DFT results

Q: What does MACE-MPA-0 (machine-learned potential) give for Hf1 O8 Ti2 Zr1 (space group Pm)?
A: The cell volume V (12 atoms) is 141.9 Å³.